{"compound": "SrPbWO6", "space_group": "P312", "method": "r²SCAN", "remark": "without LO-TO splitting", "top zone-centre optical mode [cm⁻¹]": 767}
{"compound": "AgMgPdF6", "space_group": "C2/c", "method": "r²SCAN", "C11 [GPa]": 91.1, "C12 [GPa]": 53.1, "C13 [GPa]": 35.7, "C22 [GPa]": 110, "C23 [GPa]": 43.9, "C33 [GPa]": 45.9}